{"compound": "Ba4S3I2", "space_group": "#12", "method": "r²SCAN+rVV10", "volumetric mass density [g cm⁻³]": 4.20, "energy above the lowest-energy combination of other phases [meV/atom]": 79, "cohesive energy of the solid [eV/atom]": 4.59}
{"compound": "ScBr2F", "space_group": "#71", "method": "HSE", "theoretical smallest valence-to-conduction band separation at the same k-point [eV]": 4.23}
{"compound": "VMoN2", "space_group": "P-3m1", "method": "GGA-PBE", "average volume per atom [Å³/atom]": 9.4}
{"compound": "Ca3MgSi2O8", "space_group": "C2/c", "method": "r²SCAN", "volumetric mass density [g cm⁻³]": 3.33, "energy above the lowest-energy combination of other phases [meV/atom]": 18, "cohesive energy of the solid [eV/atom]": 6.11, "experiment": "Ca3MgSi2O8 (merwinite, P21/c): density 3.33 g/cm³"}